DFT results

B₃₆CCa₃Si₉ [R3m] was studied in DFT (r2SCAN), where its K/G equals 1.08, its longitudinal wave velocity equals 12.0 km/s, its transverse sound velocity equals 7.72 km/s, its average elastic wave velocity v_m equals 8.47 km/s, its T_D equals 1169 K and its theoretical minimum κ_L equals 3.3 W m-1 K-1.
Within r²SCAN+rVV10, BaBiPd₂ [Pmmn] (remark: metallic, and in good metals electrons carry most of the heat) is found to have a K/G of 3.14, a longitudinal wave velocity of 2.81 km/s, a transverse sound velocity of 1.33 km/s, an average elastic wave velocity v_m of 1.49 km/s, a T_D of 150 K and a theoretical minimum κ_L of 0.34 W m-1 K-1.
Within r²SCAN+U, CrInO₆W [P3̄1c] is found to have a K/G of 2.15, a longitudinal wave velocity of 6.40 km/s, a transverse sound velocity of 3.43 km/s, an average elastic wave velocity v_m of 3.83 km/s, a T_D of 507 K and a theoretical minimum κ_L of 1.5 W m-1 K-1.
Au₄Ca₃Mg₄ [Immm] was studied in DFT (r2SCAN) (remark: metallic, and in good metals electrons carry most of the heat), where its K/G equals 2.69, its longitudinal wave velocity equals 3.59 km/s, its transverse sound velocity equals 1.79 km/s, its average elastic wave velocity v_m equals 2.01 km/s, its T_D equals 210 K and its theoretical minimum κ_L equals 0.49 W m-1 K-1.
Within r²SCAN+U, monoclinic vanadium(III) oxide is found to have a K/G of 2.22, a longitudinal wave velocity of 8.40 km/s, a transverse sound velocity of 4.46 km/s, an average elastic wave velocity v_m of 4.98 km/s, a T_D of 686 K and a theoretical minimum κ_L of 2.1 W m-1 K-1. Experiment gives V2O3 (phase not stated) a Debye temperature of 643 K (150 to 273 K, from elastic constants). Experiment gives V2O3 (α-Al2O3 type (trigonal), R-3c) a longitudinal speed of sound of 7.517 km/s (single crystal, 273 K, Hill average, ultrasonic pulse) and a transverse speed of sound of 4.058 km/s (single crystal, 273 K, Hill average, ultrasonic pulse).
Within DFT (r2SCAN), Y2Rh2Al3 [C2/m] (remark: metallic, and in good metals electrons carry most of the heat) is found to have a K/G of 2.22, a longitudinal wave velocity of 5.41 km/s, a transverse sound velocity of 2.87 km/s, an average elastic wave velocity v_m of 3.21 km/s, a T_D of 358 K and a theoretical minimum κ_L of 0.87 W m-1 K-1.
Co₃Mg₂Sn [R3̄m] was studied in DFT (r2SCAN) (remark: metallic, and in good metals electrons carry most of the heat), where its K/G equals 1.70, its longitudinal wave velocity equals 5.50 km/s, its transverse sound velocity equals 3.15 km/s, its average elastic wave velocity v_m equals 3.50 km/s, its T_D equals 418 K and its theoretical minimum κ_L equals 1.1 W m-1 K-1.
Within DFT (r2SCAN), BNi₂Rh₄Sn₂ [I4/mmm] (remark: metallic, and in good metals electrons carry most of the heat) is found to have a K/G of 2.47, a longitudinal wave velocity of 5.52 km/s, a transverse sound velocity of 2.83 km/s, an average elastic wave velocity v_m of 3.17 km/s, a T_D of 395 K and a theoretical minimum κ_L of 1.1 W m-1 K-1.